DFT results

| Compound | Symmetry | Case | Theory | Remark | Result |
|---|---|---|---|---|---|
| SrAuSn4 | Cmcm, no. 63 | - | r2SCAN | - | states at the Fermi level 0.41 per eV per atom |
| RhCu3 | P-6m2, no. 187 | - | mBEEF | - | density of states within about 0.2 eV of the Fermi level 0.680 states/eV per atom; mean Fermi velocity 4.612 10⁵ m/s |
| Ta2V3Ga | R-3m, no. 166 | - | r2SCAN | - | states at the Fermi level 0.99 per eV per atom |
| Mg2Si(111)/Rb2PtCl6(111) stack | - | - | r2SCAN+rVV10 | - | work of separation 0.627 J/m²; shortest distance across 2.32 Å |
| TaMnFe | Imma | - | r2SCAN | - | permittivity at 633 nm (ε1) -1.4; permittivity at 633 nm (ε2) 34 |
| C5H4N2O5Pb | P21/c | (001) surface, ending in H (out of CHON) over CON (out of CHON), C3O, CO2N, H, PbH2O, PbH2O, H, CO2N, C3O, CHON, CHON and C3O | r2SCAN+rVV10 | - | filled surface states above valence top 0.13 eV; tensile surface stress averaged over directions 0.4 N/m |
| SrNi3Ti4O12 | Im-3, no. 204 | - | r2SCAN+U | - | site moments (Ni) 1.67 μB; site moments (O) 0.04 μB |
| half-Heusler VRuSb | - | vacant antimony site (Va_Sb) | r2SCAN with HSE06 band edges | - | transition level above valence band (+3/+1) 0.22 eV; transition level below conduction band (+3/+1) 0.94 eV |
| ZrMo2O8 | P-3m1, no. 164 | - | HSE06 | - | electronic permittivity 3.66; refractive index 1.91; birefringence 0.138; reflectance below the gap 0.098; electronic polarisability 18.8 Å³ per formula unit |
| TiAsTe4 | P2/m | - | rev-vdW-DF2 | - | formation energy -0.31 eV per atom |
| scheelite-type ZrGeO4 | - | biaxially strained by -0.8% in the (100) plane | PBEsol | - | energy relative to the unstrained cell 1.572 meV/atom; mean in-plane stress, positive in tension -3.057 GPa |
| Sr2Mg(BO3)2 | C2/m | electrons | HSE06+SOC | - | Seebeck coefficient at 600 K (doping 1e+18 per cm³) -518 μV/K; Seebeck coefficient at 600 K (doping 1e+19 per cm³) -322 μV/K; Seebeck coefficient at 600 K (doping 1e+20 per cm³) -146 μV/K; Seebeck coefficient at 600 K (doping 1e+21 per cm³) -63 μV/K |
| In3AsP2 | Cc, no. 9 | - | r2SCAN+rVV10 and r2SCAN | signs depend on the cell's orientation | piezoelectric strain coefficient (d31) 0.0 pC/N; piezoelectric strain coefficient (d32) 0.0 pC/N; piezoelectric strain coefficient (d33) 0.0 pC/N; piezoelectric strain coefficient (d35) 0.0 pC/N |
| CaBe2P2 | P-3m1, no. 164 | temperature: 600 K | r2SCAN | - | frequency below which heat is carried in 100 nm grains (50%) 164 cm-1; frequency below which heat is carried in 100 nm grains (90%) 276 cm-1 |
| Hf2Bi | I4/mmm, no. 139 | - | PET-MAD-S 1.6 (machine-learned potential) | - | lowest optical phonon at the zone centre (negative if imaginary) 44.55 cm⁻¹ |
| Rb3Zr2Cl9 | P6_3/mmc, no. 194 | - | HSEsol | - | calculated band gap 1.54 eV |
| Ag(001) on WO3(010) (monoclinic tungsten trioxide type) | - | - | r2SCAN+rVV10 | this method failed a lab check: a work of adhesion's change between two substrates | work of separation 0.71 J/m²; work of adhesion (at most twice the metal's surface energy) 0.71 J/m²; contact angle 117 degrees |
| GaPoBr | P2_1/c, no. 14 | magnesium on the gallium site (Mg_Ga) | r2SCAN+rVV10 with HSE06 band edges | further charges may be stable | transition level above valence band (0/-1) 0.89 eV; transition level below conduction band (0/-1) 1.31 eV |
| YMnInTe3 | Pnma, no. 62 | - | HSE06 | - | calculated least direct gap 1.55 eV; calculated band gap with spin-orbit coupling 1.45 eV |
| AgSiF5 | C2/c | - | HSE06 | - | calculated least direct gap 5.36 eV; calculated band gap with spin-orbit coupling 5.18 eV; calculated least direct gap with spin-orbit coupling 5.21 eV |
| Ag3SO4F | P-43m | - | PBEsol+D3 | doubtful: it includes the strain energy of another functional's geometry | formation energy -0.87 eV per atom |
| In2Ga2AsP2Sb | P2, no. 3 | - | sX-LDA | - | hole mass (harmonic mean over directions) 0.099 m_e; energy of mixing from In2Ga2P3Sb and In2Ga2As3Sb in the Cmm2 structure 1.927 meV/atom |
| Sb11S18 | P1, no. 1 | - | r2SCAN+rVV10 | - | electrons per atom (filled shells, Sb 5s) 1.8; band centre from the Fermi level (filled shells, Sb 5s) -8.62 eV; electrons per atom (filled shells, Sb 5p) 2.4; electrons per atom (filled shells, S 3p) 4.6; band centre from the Fermi level (filled shells, S 3p) -2.84 eV |
| SrLiN | I4mm, no. 107 | - | PET-OMAD-S+D3(BJ) (machine-learned potential) | - | volume 14.8 Å³ per atom |